orthorhombic TaFeAl [Imma]; DFT (r2SCAN); mean Ta Bader volume: 16.9 Å3; mean Fe Bader volume: 17.6 Å3; mean Al Bader volume: 8.4 Å3
BiMn(AsO4)2 [I-4m2]; r2SCAN+U; mean Bi Bader volume: 14.2 Å3; mean Mn Bader volume: 9.5 Å3; mean As Bader volume: 7.9 Å3; mean O Bader volume: 14.1 Å3
orthorhombic In4SnBi [Pmmn]; DFT (r2SCAN); mean In Bader volume: 26.3 Å3; mean Sn Bader volume: 29.2 Å3; mean Bi Bader volume: 32.9 Å3
monoclinic La2NiPt6Ge [C2/m]; DFT (r2SCAN); mean La Bader volume: 20.9 Å3; mean Ni Bader volume: 12.6 Å3; mean Pt Bader volume: 21.9 Å3; mean Ge Bader volume: 13.7 Å3
monoclinic Ba2PtAuZn [P21/m]; DFT (r2SCAN); mean Ba Bader volume: 30.9 Å3; mean Pt Bader volume: 30.0 Å3; mean Au Bader volume: 38.0 Å3; mean Zn Bader volume: 17.9 Å3
Sc2Au3Al5 [Cmc21]; DFT (r2SCAN); mean Sc Bader volume: 11.8 Å3; mean Au Bader volume: 34.9 Å3; mean Al Bader volume: 9.8 Å3
FeNi6Pd [P-6m2]; DFT (r2SCAN); mean Fe Bader volume: 10.7 Å3; mean Ni Bader volume: 11.0 Å3; mean Pd Bader volume: 14.2 Å3
monoclinic C17H13NO4 [P21]; r2SCAN+rVV10; mean C Bader volume: 10.2 Å3; mean H Bader volume: 5.6 Å3; mean O Bader volume: 17.0 Å3; mean N Bader volume: 13.0 Å3
hexagonal mercury selenide (HgSe) [P63/m]; r2SCAN+rVV10; mean Hg Bader volume: 29.1 Å3; mean Se Bader volume: 32.5 Å3
tetragonal Sr2Rh4ZnSb3 [P-4m2]; DFT (r2SCAN); mean Sr Bader volume: 18.3 Å3; mean Rh Bader volume: 22.2 Å3; mean Zn Bader volume: 15.2 Å3; mean Sb Bader volume: 23.6 Å3
monoclinic Ir2Ga [P2/m]; DFT (r2SCAN); mean Ir Bader volume: 16.2 Å3; mean Ga Bader volume: 9.8 Å3
tetragonal Ti6CuGa [P4/mmm]; DFT (r2SCAN); mean Ti Bader volume: 13.8 Å3; mean Cu Bader volume: 21.3 Å3; mean Ga Bader volume: 22.9 Å3
Rb2VCl4F2 [C2/m]; r2SCAN+U+rVV10; mean Rb Bader volume: 26.2 Å3; mean V Bader volume: 7.6 Å3; mean Cl Bader volume: 30.8 Å3; mean F Bader volume: 16.7 Å3
cubic TiCoPtIn [F-43m]; DFT (r2SCAN); mean Ti Bader volume: 10.0 Å3; mean Co Bader volume: 14.1 Å3; mean Pt Bader volume: 22.6 Å3; mean In Bader volume: 15.6 Å3
monoclinic SnNbO4 [Cm]; DFT (r2SCAN); mean Sn Bader volume: 15.1 Å3; mean Nb Bader volume: 9.2 Å3; mean O Bader volume: 13.8 Å3
tetragonal La2Pd3PtGe4 [P-4m2]; DFT (r2SCAN); mean La Bader volume: 21.5 Å3; mean Pd Bader volume: 20.0 Å3; mean Pt Bader volume: 22.7 Å3; mean Ge Bader volume: 17.3 Å3